First-principles data

CuBiPCl in P3m1 / r²SCAN+D3(BJ) / volume of the conventional unit cell 85.54 Å³ / number of atoms in the cell 4
Ca2NbO3 in C2/m / r2SCAN (remark: doubtful: the cells may be in different spin or electronic states, so their differences needn't come from the stated change) / cell volume V (12 atoms) 149.2 Å³ / volume per atom 12.43 Å³
ordered Mg2Sn0.5Si0.5O4 in F-43m / rigid-ion Morse (force field) / volume of the unit cell (56 atoms) 603.1 Å³
Bi2FeGaO6 in P1 / r²SCAN+U / cell volume 133.6 Å³ / number of formula units Z 1
alpha-PbO2-type GeO2 in Pbcn / r²SCAN+D3(BJ) / volume of the conventional unit cell 108.8 Å³ / number of formula units Z 4
C2H2AgClN2S2 in P212121 / r²SCAN+rVV10 / volume of the conventional unit cell (Z = 4) 599.6 Å³
BaPbZrNbO6 in P42/mmc / PBEsol / volume of the conventional unit cell 277.9 Å³ / number of formula units Z 2
Mg4Ru in I4/m / r2SCAN / volume of the unit cell (10 atoms) 186.8 Å³ / volume per atom 18.68 Å³